r²SCAN+rVV10 predicts that CdRb2P2Se6 (space group No. 14) has a CBM effective mass of 0.86 mₑ.